With r2SCAN+rVV10, we obtain for CeLaI₅ in P2₁/m a La–I nearest-neighbor distance of 3.20 Å and a Ce–I nearest-neighbor distance of 3.26 Å.

With r2SCAN, we obtain for OsV₈ in I4/mmm a shortest V–V bond length of 2.56 Å and a V–Os nearest-neighbor distance of 2.59 Å.

With r2SCAN, we obtain for Pd₂HfSc in Fm3̄m a Hf–Pd nearest-neighbor distance of 2.86 Å and a Sc–Pd nearest-neighbor distance of 2.86 Å.

Calculations on MgSnO3 in I4/mcm with r2SCAN yield a Sn–O nearest-neighbor distance of 1.95 Å and a Mg–O nearest-neighbor distance of 2.32 Å.

Calculations on YTiIrO6 in C2/c with r2SCAN yield an Ir–O nearest-neighbor distance of 1.91 Å, a Ti–O nearest-neighbor distance of 1.92 Å and an Y–O nearest-neighbor distance of 2.27 Å.

With r2SCAN+rVV10, we obtain for NbTl₂CsS₄ in I4̄2m a Nb–S nearest-neighbor distance of 2.29 Å, a Tl–S nearest-neighbor distance of 3.10 Å and a Cs–S nearest-neighbor distance of 3.46 Å.

With r2SCAN, we obtain for Sn₆NiLu₂ in Cmmm a Ni–Sn nearest-neighbor distance of 2.67 Å, a shortest Sn–Sn bond length of 2.94 Å and a Lu–Sn nearest-neighbor distance of 3.12 Å.

Calculations on ULiI₆ in P3̄1m with r2SCAN+rVV10 yield a U–I nearest-neighbor distance of 2.92 Å and a Li–I nearest-neighbor distance of 2.95 Å.

Calculations on Ga₂SbSe₄ in P4/nnc with r2SCAN+rVV10 yield a Ga–Se nearest-neighbor distance of 2.41 Å and a Sb–Se nearest-neighbor distance of 2.90 Å.

With r2SCAN, we obtain for Ga₂Cr₃V₃ in Pmm2 a shortest V–V bond length of 2.30 Å, a V–Cr nearest-neighbor distance of 2.36 Å, a shortest Cr–Cr bond length of 2.38 Å and a Cr–Ga nearest-neighbor distance of 2.63 Å.

With r2SCAN+U+rVV10, we obtain for Ti3SeCl7 in P3 a Ti–Cl nearest-neighbor distance of 2.39 Å and a Ti–Se nearest-neighbor distance of 2.53 Å.

Calculations on PbHgCs₂ in Cmcm with r2SCAN yield a Hg–Pb nearest-neighbor distance of 2.86 Å and a Cs–Hg nearest-neighbor distance of 3.95 Å.

With r2SCAN, we obtain for V₄ThO₁₂ in I4₁/acd a V–O nearest-neighbor distance of 1.64 Å and a Th–O nearest-neighbor distance of 2.39 Å.

With r2SCAN, we obtain for Ga₄PdBa₂Ge₃ in P4̄m2 a Ga–Ge nearest-neighbor distance of 2.61 Å, a Pd–Ga nearest-neighbor distance of 2.61 Å and a Ba–Pd nearest-neighbor distance of 3.48 Å.

Calculations on 2H-LiNbS2 in P63/mmc with r2SCAN yield a Nb–S nearest-neighbor distance of 2.50 Å and a Li–S nearest-neighbor distance of 2.55 Å.

With r2SCAN, we obtain for Sr2CuOsO6 in I4/m an Os–O nearest-neighbor distance of 1.91 Å, a Cu–O nearest-neighbor distance of 1.96 Å and a Sr–O nearest-neighbor distance of 2.60 Å.

Calculations on LiMgPdSn-type AlCoFeV with r2SCAN yield a Fe–Al nearest-neighbor distance of 2.48 Å, a V–Co nearest-neighbor distance of 2.48 Å and a V–Fe nearest-neighbor distance of 2.48 Å.

With r2SCAN+rVV10, we obtain for BiCs₅H₂ in Cmcm a Cs–H nearest-neighbor distance of 3.00 Å and a Cs–Bi nearest-neighbor distance of 3.84 Å.

With r2SCAN+rVV10, we obtain for AgAcSeS in R3̄m an Ag–Se nearest-neighbor distance of 2.71 Å and an Ac–S nearest-neighbor distance of 2.87 Å.

With r2SCAN, we obtain for AlPd₂Ti₃ in Cmmm a Pd–Al nearest-neighbor distance of 2.74 Å and a shortest Ti–Ti bond length of 2.74 Å.

Calculations on CuNi₂Fe₃P₆O₂₄ in R3 with r2SCAN+U yield a P–O nearest-neighbor distance of 1.51 Å, a Fe–O nearest-neighbor distance of 1.90 Å, a Cu–O nearest-neighbor distance of 1.93 Å and a Ni–O nearest-neighbor distance of 2.10 Å.

With r2SCAN, we obtain for ZnCa₂Ba in Immm a Ca–Zn nearest-neighbor distance of 3.11 Å and a Ba–Zn nearest-neighbor distance of 3.65 Å.

With r2SCAN+rVV10, we obtain for UPb₂S₄Br in C2/m a U–S nearest-neighbor distance of 2.58 Å, a Pb–S nearest-neighbor distance of 2.82 Å and a Pb–Br nearest-neighbor distance of 3.13 Å.

Calculations on RuNiCaSi₂ in I4̄m2 with r2SCAN yield a Ni–Si nearest-neighbor distance of 2.34 Å, a Ru–Si nearest-neighbor distance of 2.34 Å and a Ca–Si nearest-neighbor distance of 3.09 Å.

Calculations on Pd₅LaSb in R3̄ with r2SCAN yield a Pd–Sb nearest-neighbor distance of 2.56 Å, a shortest Pd–Pd bond length of 2.70 Å and a La–Pd nearest-neighbor distance of 3.10 Å.

Calculations on PtNaIO₆ in P3̄1c with r2SCAN yield an I–O nearest-neighbor distance of 1.91 Å, a Pt–O nearest-neighbor distance of 2.01 Å and a Na–O nearest-neighbor distance of 2.40 Å.

Calculations on La₂Rh₄Ge₃Bi in P4̄m2 with r2SCAN yield a Rh–Ge nearest-neighbor distance of 2.43 Å, a Rh–Bi nearest-neighbor distance of 2.67 Å and a La–Rh nearest-neighbor distance of 3.27 Å.

With r2SCAN+rVV10, we obtain for La₇AsBr₁₂ in R3̄ a La–As nearest-neighbor distance of 2.86 Å and a La–Br nearest-neighbor distance of 3.01 Å.

Calculations on MgFeB4 in Pbam with r2SCAN yield a shortest B–B bond length of 1.70 Å, a Fe–B nearest-neighbor distance of 2.13 Å and a Mg–B nearest-neighbor distance of 2.45 Å.

With r2SCAN, we obtain for WNiPt3 in C2/c a W–Pt nearest-neighbor distance of 2.68 Å, a shortest Pt–Pt bond length of 2.69 Å and a Ni–Pt nearest-neighbor distance of 2.70 Å.

Calculations on C₃H₅CdNO₂S in P2₁2₁2₁ with r2SCAN+rVV10 yield a N–H nearest-neighbor distance of 1.02 Å, a H–C nearest-neighbor distance of 1.09 Å, a C–O nearest-neighbor distance of 1.25 Å, a C–S nearest-neighbor distance of 1.83 Å and a Cd–O nearest-neighbor distance of 2.25 Å.

With r2SCAN, we obtain for MnVSb in F4̄3m a Mn–Sb nearest-neighbor distance of 2.64 Å and a V–Mn nearest-neighbor distance of 2.64 Å.